OsSb4Tc [P2/m, no. 10]; DFT-r2SCAN; cell volume (6 atoms) 132.4 Å³